Simulation summary

MACE-MPA-0 (machine-learned potential) gives CoPtSi4 [R-3m, rhombohedral] a cell volume (hexagonal axes) of 263.1 Å³, a number of atoms in the cell of 18 and a volume per atom of 14.62 Å³. r2SCAN+rVV10 predicts that Pb3Se6Sn2Sr [C2/m, monoclinic] has a cell volume of 685.7 Å³ and a number of atoms in the cell of 24. vdW-DF-cx predicts that CuH2K [C2/m, monoclinic] has a cell volume (16 atoms) of 247.1 Å³. r2SCAN gives Ba8Hf6O21 [C2, monoclinic] a cell volume (70 atoms) of 1067 Å³.